First-principles data

Compound  Symmetry  Method  Result
Cd3Hg2Se2Te3  R3m  MACE-MPA-0+D3(BJ) (machine-learned potential)  cell volume (hexagonal axes) 981.0 Å³; number of formula units Z 3
Nb6RuSn  Pm-3  r2SCAN+SOC  cell volume (8 atoms) 142.2 Å³
monoclinic dysprosia  -  r2SCAN0  cell volume 405.6 Å³; number of atoms in the cell 30
TiZnGa2  P4/mmm  r2SCAN meta-GGA  cell volume 59.36 Å³; number of atoms in the cell 4
Hf5Sn3  P63/mcm  revPBE+D3  cell volume 340.8 Å³; number of formula units Z 2
CuGaSnSe4  Imma  DFT (PBEsol)  cell volume 623.9 Å³; number of formula units Z 4; volume per atom 22.28 Å³
IrPS  P2_1/c  r2SCAN meta-GGA  cell volume 182.0 Å³; number of formula units Z 4
FeSb3  Im-3  MACE-MPA-0 (machine-learned potential)  cell volume (Z = 8) 762.1 Å³